DFT results

formula	space group	theory	result
monoclinic Ba2VI6	No. 14	r2SCAN+U+rVV10	mean atoms-in-molecules (AIM) basin volume for Ba 28.3 Å3; mean atoms-in-molecules (AIM) basin volume for V 13.5 Å3; mean atoms-in-molecules (AIM) basin volume for I 47.3 Å3
trigonal Li2PuAt6	No. 162	r2SCAN+rVV10	max. atomic-sphere spin moment ms 4.53 μ_B